Simulation summary

r2SCAN+rVV10 with HSE06 band edges predicts that a film of Zr(0001) on GeS(100) (remark: this method failed a lab check: a barrier's change between two metals on one substrate) has an n-type barrier height of 1.24 eV and a p-type barrier height of 0.45 eV. r2SCAN+U predicts that LiMn2Fe2(PO4)4 (Pm) has a shortest P–O distance of 1.49 Å, a shortest Fe–O distance of 1.88 Å, a shortest Mn–O distance of 1.89 Å and a shortest Li–O distance of 1.90 Å. r2SCAN+rVV10 predicts that trigonal CaSe3Sr2 (P-3m1, no. 164) (at 300 K) has a 50% thermal conductivity accumulation frequency of 75 cm-1 and a 90% thermal conductivity accumulation frequency of 127 cm-1. PBEsol gives hexagonal As2Ba2Mg2O (P6_3/mmc, no. 194) a C13 of 27.62 GPa, a C33 of 81.87 GPa, a C44 of 40.29 GPa, a Poisson's ratio (Hill) of 0.252, an isotropic aggregate V_P of 4.450 km/s and an isotropic aggregate V_S of 2.564 km/s. r2SCAN gives Remeika phase Ir4Sm3Sn13 (remark: metallic, and in good metals electrons carry most of the heat) a bulk modulus divided by modulus of rigidity of 1.79, a longitudinal sound velocity of 4.17 km/s, a transverse wave speed c_T of 2.36 km/s, a Debye velocity of 2.63 km/s, a θ_D of 275 K and a minimum phonon thermal conductivity of 0.61 W/m-K. HSE06 gives Cs2GeS3 (C2/m) a theoretical VBM–CBM gap of 3.55 eV. r2SCAN+U gives monoclinic CrO7RbV2 (P2/c, no. 13) (at 300 K) a κ_L along a in a single 100 nm grain of 1.1 W/m-K, a phonon thermal conductivity in the b direction inside one 100 nm grain of 3.5 W/m-K and a κ_L ∥ c (within one 100 nm grain) of 4.5 W/m-K. PBE0-1/3 predicts that tetragonal GaInNa2Se4 (I-4, no. 82) has a softest optical mode frequency at q = 0 (negative if unstable) of 55.89 cm-1. r2SCAN+rVV10 predicts that ZrO2–Nb2O5 glass (96.4 mol% ZrO2, 3.6 mol% Nb2O5) (remark: a learned potential made the glass) has a mass density (ρ) of 5.506 g/cm3, a Young's modulus E of 140.179 GPa, a ⟨CN_cation⟩ of 6.569, an average bond distance of 2.122 Å and a formation energy per atom (E_form) of -3.601 eV per atom. r2SCAN predicts that orthorhombic InTa7 (Cmmm, no. 65) has an imaginary part of the interband dielectric function at 3 eV of 15 and an imaginary part of the interband dielectric function at 5 eV of 14. r2SCAN+rVV10 predicts that tetragonal CrCu2S4 (I-42m, no. 121) (at 300 K) has a median speed of heat-carrying phonons along the highest-κ direction of 2.4 km/s and a median relaxation time of heat-carrying phonons along the highest-κ direction of 13 ps. r2SCAN predicts that La3AlVS7 (P63) (at 300 K) has a κ_L along a in a single 100 nm grain of 1.2 W/m-K, a phonon thermal conductivity in the b direction inside one 100 nm grain of 1.2 W/m-K and a κ_L ∥ c (within one 100 nm grain) of 2.2 W/m-K.